At the r2SCAN level, Au2Mg7 (P-3m1) shows a D(EF) of 0.28 per eV per atom.